{"formula": "Na2ZnO2", "sg": "P2_1/c", "xc": "AMSET without the carriers' screening of phonons (r²SCAN's bands fitted to HSE06's, with spin-orbit coupling)", "ratio of POP to total scattering rate for electrons in the pristine crystal at T = 600 K [%]": 100, "n-type power factor anisotropy at 600 K (AMSET, best-axis peak over worst-axis value at the same doping)": 1.0, "maximum n-type power factor along the best axis at 600 K (AMSET) [μW/(cm K²)]": 1.6, "n-type electrical conductivity from AMSET at a carrier density of 10¹⁹ cm⁻³ and T = 600 K [S/cm]": 22, "AMSET-calculated mobility at 600 K for an electron concentration of 10¹⁹ cm⁻³ [cm²/Vs]": 14}